Computed values

formula; symmetry; functional; result
distrontium cerium oxide; Pbam, #55; r²SCAN; VB1–VB2 splitting 0.01 eV
Hf-Cu-Sn compound HfCuSn; P63/mmc, #194; PET-OMat-S (machine-learned potential); volume 18.5 Å3/atom